Crystal & Symmetry & System & Functional & Remark & RPBE activation energy for CO* dissociation [eV] & Dissociative adsorption barrier of gas-phase CO (RPBE) [eV] & RPBE dissociative adsorption energy of CO (adjacent fragments) [eV] & CO dissociation TS energy (RPBE) [eV] \\
\hline
TmNi4Au & F-43m & (111) surface & RPBE & on the Ni side of (111), nearest to Ni & 2.47 & 0.66 & 0.14 & 0.66 \\